Computed values

We ran r2SCAN+rVV10 on Mn2CrTi2N5 [R3m] and found that its volume of the conventional unit cell (hexagonal axes) is 306.9 Å³ and its number of formula units Z is 3. We ran HSE06 on In2Ga2AsP3 [Pm] and found that its volume of the conventional unit cell is 188.6 Å³, its number of formula units Z is 1 and its volume per atom is 23.57 Å³. When MoWO6 [P4/n] is calculated with r2SCAN, the volume of the unit cell (16 atoms) is 217.0 Å³ and the volume per atom is 13.56 Å³. When Al2BP2As [I-4m2] is calculated with r2SCAN, the cell volume V (Z = 2) is 216.9 Å³ and the volume per atom is 18.08 Å³. When HgTi3 [Pm-3m] is calculated with LDA, the unit cell volume (Z = 1) is 65.78 Å³. We ran r2SCAN on MgAuAl3 [Cmcm] and found that its volume of the unit cell is 355.6 Å³ and its number of atoms in the cell is 20. We ran PBEsol on SiC2 [P-3m1] and found that its volume of the unit cell (6 atoms) is 54.54 Å³ and its volume per atom is 9.091 Å³. When NaAsSe2 [Pc] is calculated with r2SCAN+rVV10, the unit cell volume (Z = 2) is 205.3 Å³ and the volume per atom is 25.66 Å³. We ran PBEsol on Ni2In3Bi [Fmm2] and found that its unit-cell volume (Z = 4) is 451.9 Å³. When TaMo3 [Cmcm] is calculated with r2SCAN, the cell volume V (Z = 4) is 258.1 Å³. We ran PET-MAD-S 1.6 (machine-learned potential) on HfZr3Si4C8 [Cm] and found that its unit cell volume is 408.1 Å³ and its number of formula units Z is 2. When Pd7Ga3 [C2/m] is calculated with r2SCAN, the unit cell volume (Z = 2) is 293.4 Å³. When Rb2SnF4 [Pnma] is calculated with r2SCAN, the volume of the unit cell (Z = 4) is 564.5 Å³. When Ga3InO6 [Cm] is calculated with PBE+D3(BJ), the unit cell volume (20 atoms) is 233.4 Å³. When indium(II) telluride [P6_3/mmc] is calculated with r2SCAN+rVV10+SOC, the conventional cell volume (Z = 4) is 287.5 Å³ and the volume per atom is 35.93 Å³. When PbInBr3 [Cmcm] is calculated with r2SCAN+rVV10, the volume of the conventional unit cell (20 atoms) is 673.8 Å³. When In3GaAs4 [P-43m] is calculated with SCAN, the cell volume V is 213.8 Å³ and the number of atoms in the cell is 8. We ran r2SCAN on Ga2AlP2Sb [P3m1] and found that its volume of the unit cell (6 atoms) is 138.1 Å³. When Cs3FCl2 [P-3m1] is calculated with SevenNet-0 (machine-learned potential), the cell volume V is 228.9 Å³, the number of formula units Z is 1 and the volume per atom is 38.14 Å³. We ran r2SCAN+U on MgCrF5 [P2_12_12_1] and found that its cell volume (28 atoms) is 318.1 Å³. When LiZrPd2 [P63/mmc] is calculated with vdW-DF-cx, the unit cell volume (8 atoms) is 131.0 Å³ and the volume per atom is 16.38 Å³. We ran PBE on Au4N3F3 [C2] and found that its conventional cell volume is 309.6 Å³, its number of atoms in the cell is 20 and its volume per atom is 15.48 Å³. When diamond-cubic germanium [Fd-3m] is calculated with GFN1-xTB (tight binding), the volume of the conventional unit cell (8 atoms) is 195.1 Å³. When Rh4CuNiAl6 [C2/m] is calculated with r2SCAN, the volume of the conventional unit cell is 311.9 Å³ and the number of formula units Z is 2. We ran r2SCAN+U on CeNiCl6 [R-3] and found that its unit cell volume (hexagonal axes, Z = 3) is 607.2 Å³. We ran PET-OMat-S (machine-learned potential) on Zr4Ni5Au3Sn4 [P-43m] and found that its unit cell volume is 278.3 Å³ and its number of formula units Z is 1. When Mn2Ni4SnSb [R-3m] is calculated with r2SCAN, the unit cell volume (hexagonal axes) is 327.8 Å³ and the number of formula units Z is 3. When Re4Si7 [Cm] is calculated with optB86b-vdW, the conventional cell volume (44 atoms) is 609.0 Å³. We ran optB86b-vdW on NbCo2B2 [Fmmm] and found that its conventional cell volume (Z = 4) is 192.7 Å³. We ran MS1 on MoGeC2 [P3m1] and found that its conventional cell volume is 98.44 Å³, its number of atoms in the cell is 8 and its volume per atom is 12.31 Å³. We ran GFN1-xTB (tight binding) on W7Mo [P-4m2] and found that its volume of the unit cell is 142.4 Å³, its number of formula units Z is 1 and its volume per atom is 17.80 Å³. We ran HSE06 on BaHfSn2O7 [C2] and found that its unit-cell volume (Z = 2) is 355.0 Å³.